Simulation summary

- Zn3Co2Fe12O24 (space group Imm2, orthorhombic): r²SCAN+U per-atom electron population of the occupied Zn(3d) states 9.9, DOS-weighted average of E − E_VBM over occupied Zn 3d states -4.81 eV, per-atom electron population of the occupied Co(3d) states 6.9, DOS-weighted average of E − E_VBM over occupied Co 3d states -4.65 eV, per-atom electron population of the occupied Fe(3d) states 5.6, DOS-weighted average of E − E_VBM over occupied Fe 3d states -5.97 eV
- Pd3(AsO4)2 (space group P-1, triclinic): r²SCAN per-atom electron population of the occupied Pd(4d) states 8.5, DOS-weighted average of E − E_VBM over occupied Pd 4d states -1.80 eV, per-atom electron population of the occupied As(4s) states 0.6, DOS-weighted average of E − E_VBM over occupied As 4s states -10.21 eV, per-atom electron population of the occupied As(4p) states 1.2, DOS-weighted average of E − E_VBM over occupied As 4p states -6.32 eV
- Ca3AgGa3Si2 (space group P-62m, hexagonal): r²SCAN per-atom electron population of the occupied Si(3p) states 3.5, barycentre of the filled part of the Si 3p band referenced to the Fermi energy -2.42 eV
- PtAuAl2 (space group P4mm, tetragonal): r²SCAN per-atom electron population of the occupied Pt(5d) states 9.1, barycentre of the filled part of the Pt 5d band referenced to the Fermi energy -3.66 eV, per-atom electron population of the occupied Au(5d) states 9.6, barycentre of the filled part of the Au 5d band referenced to the Fermi energy -5.65 eV, per-atom electron population of the occupied Al(3p) states 2.2, barycentre of the filled part of the Al 3p band referenced to the Fermi energy -4.41 eV
- C15H12ClN3O (space group P-1, triclinic): r²SCAN+rVV10 per-atom electron population of the occupied N(2p) states 3.1, DOS-weighted average of E − E_VBM over occupied N 2p states -4.07 eV, per-atom electron population of the occupied Cl(3p) states 5.1, DOS-weighted average of E − E_VBM over occupied Cl 3p states -3.14 eV
- MgCo5(P2O7)4 (space group P-1, triclinic): r²SCAN+U per-atom electron population of the occupied Co(3d) states 6.8, DOS-weighted average of E − E_VBM over occupied Co 3d states -4.89 eV, per-atom electron population of the occupied P(3p) states 1.1, DOS-weighted average of E − E_VBM over occupied P 3p states -6.00 eV, per-atom electron population of the occupied O(2p) states 5.1, DOS-weighted average of E − E_VBM over occupied O 2p states -3.75 eV
- VMoSb4 (space group Cm, monoclinic): r²SCAN per-atom electron population of the occupied V(3d) states 4.1, barycentre of the filled part of the V 3d band referenced to the Fermi energy -1.74 eV, per-atom electron population of the occupied Mo(4d) states 5.6, barycentre of the filled part of the Mo 4d band referenced to the Fermi energy -2.59 eV, per-atom electron population of the occupied Sb(5s) states 1.6, barycentre of the filled part of the Sb 5s band referenced to the Fermi energy -9.83 eV
- BaAg2O3 (space group Pmmn, orthorhombic): r²SCAN per-atom electron population of the occupied Ag(4d) states 9.4, barycentre of the filled part of the Ag 4d band referenced to the Fermi energy -4.13 eV, per-atom electron population of the occupied Ba(5p) states 5.9, barycentre of the filled part of the Ba 5p band referenced to the Fermi energy -11.75 eV, per-atom electron population of the occupied O(2p) states 5.1, barycentre of the filled part of the O 2p band referenced to the Fermi energy -3.08 eV